Q: What does PBE+U give for SnO₂ (P4₂/nmc, tetragonal)?
A: The unit cell volume (6 atoms) is 72.76 Å³ and the volume per atom is 12.13 Å³.